crystal; space group; method; result
BaAg7F12; Im-3; DFT (r2SCAN); "number of electrons in occupied 4d states per Ag atom 9.7; centre of gravity of the occupied Ag 4d states with respect to the Fermi energy -2.05 eV; number of electrons in occupied 5p states per Ba atom 6.0; centre of gravity of the occupied Ba 5p states with respect to the Fermi energy -11.15 eV; number of electrons in occupied 2p states per F atom 5.7; centre of gravity of the occupied F 2p states with respect to the Fermi energy -4.13 eV"
K3Ca2US6; C2/m, no. 12; r2SCAN+rVV10; "number of electrons in occupied 3p states per K atom 6.0; normalized first moment of the occupied K 3p projected density of states about the VBM -13.12 eV; number of electrons in occupied 6d states per U atom 2.7; number of electrons in occupied 5f states per U atom 2.8; normalized first moment of the occupied U 5f projected density of states about the VBM -0.84 eV; number of electrons in occupied 3p states per S atom 5.0"
MgCuAuIn; F-43m, no. 216; DFT (r2SCAN); "number of electrons in occupied 3d states per Cu atom 9.8; centre of gravity of the occupied Cu 3d states with respect to the Fermi energy -3.30 eV; number of electrons in occupied 5d states per Au atom 9.7; centre of gravity of the occupied Au 5d states with respect to the Fermi energy -5.54 eV; number of electrons in occupied 5s states per In atom 1.4; centre of gravity of the occupied In 5s states with respect to the Fermi energy -6.50 eV"
Ba5LaSe6; C2/m, no. 12; r2SCAN+rVV10; "number of electrons in occupied 5p states per Ba atom 6.0; centre of gravity of the occupied Ba 5p states with respect to the Fermi energy -14.43 eV; number of electrons in occupied 5d states per La atom 1.9; number of electrons in occupied 4f states per La atom 0.2; centre of gravity of the occupied La 4f states with respect to the Fermi energy -3.26 eV; number of electrons in occupied 4p states per Se atom 5.3"
V5Mo3; P4/mmm, no. 123; DFT (r2SCAN); "number of electrons in occupied 3d states per V atom 3.9; centre of gravity of the occupied V 3d states with respect to the Fermi energy -1.46 eV; number of electrons in occupied 4d states per Mo atom 5.4; centre of gravity of the occupied Mo 4d states with respect to the Fermi energy -2.14 eV"
VMoN2; P6_3/mmc, no. 194; DFT (r2SCAN); "number of electrons in occupied 3d states per V atom 3.6; centre of gravity of the occupied V 3d states with respect to the Fermi energy -2.79 eV; number of electrons in occupied 4d states per Mo atom 4.4; centre of gravity of the occupied Mo 4d states with respect to the Fermi energy -4.86 eV; number of electrons in occupied 2p states per N atom 4.1; centre of gravity of the occupied N 2p states with respect to the Fermi energy -6.01 eV"
In2VO5; Cmcm, no. 63; r2SCAN+U; "number of electrons in occupied 5s states per In atom 0.5; normalized first moment of the occupied In 5s projected density of states about the VBM -5.87 eV; number of electrons in occupied 5p states per In atom 0.7; normalized first moment of the occupied In 5p projected density of states about the VBM -4.20 eV; number of electrons in occupied 3d states per V atom 2.9; normalized first moment of the occupied V 3d projected density of states about the VBM -3.22 eV"
RbAuThTe3; Cmcm, no. 63; r2SCAN+rVV10; "number of electrons in occupied 4p states per Rb atom 6.0; normalized first moment of the occupied Rb 4p projected density of states about the VBM -11.35 eV; number of electrons in occupied 5d states per Au atom 9.7; normalized first moment of the occupied Au 5d projected density of states about the VBM -3.97 eV; number of electrons in occupied 6d states per Th atom 2.5; number of electrons in occupied 5f states per Th atom 0.6"
SrNi2Rh3; P6/mmm, no. 191; DFT (r2SCAN); "number of electrons in occupied 3d states per Ni atom 8.8; centre of gravity of the occupied Ni 3d states with respect to the Fermi energy -1.66 eV; number of electrons in occupied 4d states per Rh atom 8.4; centre of gravity of the occupied Rh 4d states with respect to the Fermi energy -2.41 eV"
LaZrSn; I4/mmm, no. 139; DFT (r2SCAN); "number of electrons in occupied 5s states per Sn atom 1.3; centre of gravity of the occupied Sn 5s states with respect to the Fermi energy -7.28 eV; number of electrons in occupied 5p states per Sn atom 3.1; centre of gravity of the occupied Sn 5p states with respect to the Fermi energy -1.92 eV"
Tl3Al13S21; Cm; DFT (r2SCAN); "number of electrons in occupied 6s states per Tl atom 1.9; normalized first moment of the occupied Tl 6s projected density of states about the VBM -3.65 eV; number of electrons in occupied 6p states per Tl atom 0.7; number of electrons in occupied 3p states per Al atom 1.6; number of electrons in occupied 3p states per S atom 4.8; normalized first moment of the occupied S 3p projected density of states about the VBM -2.35 eV"
NiBi3; Pnma; r2SCAN+rVV10; "number of electrons in occupied 3d states per Ni atom 8.9; centre of gravity of the occupied Ni 3d states with respect to the Fermi energy -2.24 eV; number of electrons in occupied 6s states per Bi atom 1.9; centre of gravity of the occupied Bi 6s states with respect to the Fermi energy -11.12 eV; number of electrons in occupied 6p states per Bi atom 3.1; centre of gravity of the occupied Bi 6p states with respect to the Fermi energy -3.22 eV"
Ba2Cu4BiSb3; P-4m2; DFT (r2SCAN); "number of electrons in occupied 5p states per Ba atom 6.0; centre of gravity of the occupied Ba 5p states with respect to the Fermi energy -13.61 eV; number of electrons in occupied 3d states per Cu atom 9.8; centre of gravity of the occupied Cu 3d states with respect to the Fermi energy -2.89 eV; number of electrons in occupied 6s states per Bi atom 1.9; centre of gravity of the occupied Bi 6s states with respect to the Fermi energy -11.09 eV"
Ca7As3N2; Cmmm, no. 65; r2SCAN+rVV10; "number of electrons in occupied 4s states per As atom 1.8; centre of gravity of the occupied As 4s states with respect to the Fermi energy -9.48 eV; number of electrons in occupied 4p states per As atom 4.7; centre of gravity of the occupied As 4p states with respect to the Fermi energy -1.38 eV; number of electrons in occupied 2p states per N atom 4.9; centre of gravity of the occupied N 2p states with respect to the Fermi energy -1.39 eV"
Y8AuAs3Te4; R-3m; r2SCAN+rVV10; "number of electrons in occupied 4d states per Y atom 2.1; number of electrons in occupied 5d states per Au atom 9.5; centre of gravity of the occupied Au 5d states with respect to the Fermi energy -5.26 eV; number of electrons in occupied 4s states per As atom 1.5; centre of gravity of the occupied As 4s states with respect to the Fermi energy -11.25 eV; number of electrons in occupied 4p states per As atom 4.0"
La2RhPd4Sb3; P-4m2, no. 115; DFT (r2SCAN); "number of electrons in occupied 5d states per La atom 2.1; centre of gravity of the occupied La 5d states with respect to the Fermi energy -2.47 eV; number of electrons in occupied 4f states per La atom 0.2; centre of gravity of the occupied La 4f states with respect to the Fermi energy -1.74 eV; number of electrons in occupied 4d states per Rh atom 8.5; centre of gravity of the occupied Rh 4d states with respect to the Fermi energy -1.60 eV"